DFT results

Compound  Symmetry  Method  Remark  Result
SiPNCl6  C2/m  r²SCAN+D4  -  total magnetic moment 0.00 μB per formula unit
O6 Si1 Ti3  P2_12_12_1  r²SCAN+U  -  magnetic moment per formula unit 0.00 μB
Co2 Ta1  Fd-3m  DFT (PBEsol)  -  total spin moment per formula unit 0.63 μB
Mn3O2F4  P41212  r²SCAN+U  -  magnetic moment 13.00 μB/formula unit
In1 Nb3 O9  P2_1  DFT (PBEsol)  -  total magnetic moment 0.00 μB per formula unit
Ru1 Si3 Th2  Imm2  r2SCAN meta-GGA  -  total spin moment 0.00 μB/formula unit
Ag2 Si1 Te4 Zn1  I-42m  HSE06 hybrid DFT  -  total magnetic moment per formula unit 0.00 μB
alpha-iron trifluoride  -  LAK  not the ground state  total magnetic moment 5.0 μB/formula unit
MgZn2-type HfMn2  -  r2SCAN meta-GGA  in its own antiferromagnetic order  total magnetic moment per formula unit 0.00 μB
As7 C8 Mn1 Ti16  P-6m2  r2SCAN meta-GGA  -  net moment 0.00 μB/formula unit
Ge1 Hf1  I4_1/amd  r2SCAN meta-GGA  -  M_tot 0.00 μB per formula unit
H1 Mn2 O4  Pm  r²SCAN+U  the magnetic order is undecided  magnetic moment per formula unit 0.00 μB
Na4PtAu  I422  DFT (PBEsol)  -  total magnetic moment 0.00 μB/formula unit
Tl2OsCl3Br3  Fmm2  DFT (PBE)  another spin order may be lower  total spin moment 2.00 μB/formula unit
B4 Mn3  Immm  r2SCAN meta-GGA  -  magnetic moment per formula unit 7.03 μB
β-tellurium trioxide  -  rev-vdW-DF2  -  total spin moment 0.00 μB/formula unit